Calculated properties

Crystal & Space group & Case & Method & Distance from N to its farthest first-shell neighbor [Å] & Relative volume change [%] \\
\hline
C5H10N2O5 & C2/c & at 1.5 GPa & rVV10 & 1.027 & -6.555 \\